DFT results

Within r²SCAN+rVV10, a (100)-oriented surface of bismuthinite (bismuth sulphide) (Pnma) is found to have an E_surf of 0.30 J/m². Within r2SCAN, the (110) surface of V5Sb4 (I4/m) (20.7 Å film) is found to have an E_surf of 0.56 J/m². Within r²SCAN+rVV10, the (010) ordered Mg0.5Hg0.5Se surface (Pmn21) is found to have an E_surf of 0.32 J/m². Within r²SCAN+rVV10, the (010) LaY5Sb6 surface (C2/m) (Y2Sb2-terminated, with LaYSb2 beneath) is found to have an E_surf of 1.31 J/m². the (110) Heusler Ru2TiAl surface was studied in r2SCAN, where its E_surf equals 2.45 J/m². the (11-20) TbMo6S8 surface (R-3) (terminated by half a layer of S, with half a layer of S and Mo beneath) was studied in r2SCAN, where its E_surf equals 0.57 J/m². The (112) surface of Li2HgHfF8 (I-4) was studied in r2SCAN, where its E_surf equals 0.49 J/m². Within r²SCAN+U, the (110) surface of FeSn2SbO8 (P2) is found to have an E_surf of 1.52 J/m². Within r²SCAN+rVV10, the (310) Ta3Ru5B2 surface (P4/mbm) is found to have an E_surf of 3.57 J/m². Within r2SCAN, the (100) antimonic oxide surface (C2/c) (O-terminated, with Sb beneath) is found to have an E_surf of 0.98 J/m². the (110) Sn3Se4 surface (C2/m) (t_film = 7.6 Å) was studied in MS-B86bl (remark: doubtful: it includes the strain energy of another functional's geometry), where its E_surf equals 0.20 J/m². the (20-21) ScHf3N2 surface (P-3m1) was studied in r2SCAN, where its E_surf equals 1.64 J/m². Within r²SCAN+U, the (2-21) CuNi9O10 surface (P-1) (CuNi9O10-terminated, with CuNi9O10 beneath) is found to have an E_surf of 1.08 J/m². Within r2SCAN, the (0001) surface of Pt2Si3 (P63/mmc) (ending in Si over Pt) is found to have an E_surf of 1.29 J/m². the (11-1) LaYB2O6 surface (P-1) was studied in r2SCAN, where its E_surf equals 1.05 J/m². Within r2SCAN, the (210) terbium(III) nitride surface (Fm-3m) (TbN-terminated, with TbN beneath) is found to have an E_surf of 1.66 J/m². the (100) Mg13Ag3 surface (P-6m2) was studied in r2SCAN, where its E_surf equals 0.72 J/m². Within r2SCAN, the (101) surface of BaZnPF (P4/nmm) is found to have an E_surf of 0.62 J/m². Within r2SCAN, the (001) ThNiGe2 surface (Cmcm) (NSP calculation) is found to have an E_surf of 1.16 J/m². the (510) Ag3Au7 surface (C2/m) was studied in r2SCAN, where its E_surf equals 0.90 J/m². Within r2SCAN, the (100) surface of Sc8CoCu2 (C2/m) (ending in Sc over Cu) is found to have an E_surf of 1.49 J/m². Within r2SCAN, the (101) ordered Sn0.25Ge0.75B3 surface (Ima2) (remark: may be polar) is found to have an E_surf of 2.14 J/m². Within r2SCAN, the (100) surface of Ga7Al3 (C2/m) (22.2 Å film) is found to have an E_surf of 0.71 J/m². the (113) TiTa3Si2 surface (Fmm2) was studied in r2SCAN, where its E_surf equals 2.66 J/m². The (001) surface of MoAl (P4/nmm) was studied in r2SCAN, where its E_surf equals 1.23 J/m². Within r2SCAN, the (010) BaBi2O5 surface (Cmcm) (terminated by 2 O, with Ba beneath) is found to have an E_surf of 0.48 J/m². the (001) Fe2Zn surface (I4/mmm) was studied in r²SCAN+rVV10, where its E_surf equals 2.06 J/m². Within r2SCAN, the (110) surface of InGaN2 (Pna21) is found to have an E_surf of 1.70 J/m². Within r²SCAN+rVV10, the (110) ordered Ba0.25Sr0.75S surface (P4/mmm) (BaSr3S4-terminated, with BaSr3S4 beneath) is found to have an E_surf of 0.50 J/m². Within r²SCAN+rVV10, the (30-1) Fe5B2 surface (C2/c) is found to have an E_surf of 3.04 J/m². Within MACE-MPA-0+D3(BJ) (machine-learned potential), the (010) K2PbSn2Se4 surface (C2/m) (t_film = 4.2 Å) is found to have an E_surf of 0.39 J/m². The (11-20) surface of Li2Hf2RhPtAlSn (R3m) was studied in r2SCAN, where its E_surf equals 1.77 J/m².